Calculated properties

formula; symmetry; system; measured; theory; remark; result
Y2SnC; P63/mmc; -3.6% uniaxial strain along [11-20]; -; optB88-vdW; -; calculated Eg 0.0 eV
Ca-Y-Sn compound CaYSn₂; P4/mmm; -; -; HSE; -; formation energy from the elements -0.6 eV atom⁻¹
BaMgPd2In4; Amm2; -; -; r²SCAN; -; mean atomic volume 24 Å³ per atom
CuGa₂AsS₂; I4̄m2; -; -; GGA-PBEsol; -; bulk modulus 79 GPa
barium perrhenate (BaRe₂O₈); P3̄m1; -; BaRe2O8 (phase not stated): density = 5.91 g/cm³; r2SCAN+rVV10; -; "energy above the ground-state hull 54 meV atom⁻¹; atomisation energy per atom 5.89 eV atom⁻¹; mass density 5.46 g/cm3; formation energy E_f calculated with spin–orbit coupling (SOC) -2.151 eV atom⁻¹"
Cu₂MgSiTeSe₃; Cm; -; -; r²SCAN; without LO-TO splitting; top zone-centre optical mode 395 cm-1
silver ruthenium fluoride Ag₂RuF₆; P4/mnc; -; -; HSE; -; calculated Eg^dir 2.53 eV
BaNiAl4; Cmcm; -; -; r²SCAN; -; "unscreened plasma energy of the conduction electrons 4.27 eV; minimum Drude plasma frequency over polarization directions 2.90 eV; energy of the lowest plasmon mode 12.35 eV; negative of the ratio of the real to the imaginary part of the permittivity at 633 nm 0.21; solar absorptance αs (opaque) 36 %; fraction of daylight transmitted by a 10-nm-thick film 20 %"
triuranium octoxide (U₃O₈); P3̄1m; +5.4% shear strain between [1-100] and [11-20]; -; r²SCAN; -; magnetic moment per atom 0.2 Bohr magnetons per atom
CaSnO₃/Ca₀.₅Pb₀.₅ZrO₃ interface, pseudomorphic on CaSnO₃(001); -; -; -; a dielectric-dependent hybrid + SOC; this method failed a lab check: barrier for electrons; conduction band step from CaSnO₃ to Ca₀.₅Pb₀.₅ZrO₃ 1.129 eV
lead diselenide (PbSe₂); Pa3̄; point defect O_Se, in the growth that favours it most; -; r2SCAN+rVV10 with HSE06 band edges; further charges may be stable; defect formation enthalpy with the Fermi energy at midgap -1.01 eV
P43212 SiO2(001) on P42/mnm SnO2(110); -; -; -; r2SCAN+rVV10 with HSE06 band edges; -; "valence band step from SnO₂ to SiO₂ -0.622 eV; conduction band step from SnO₂ to SiO₂ 4.12 eV"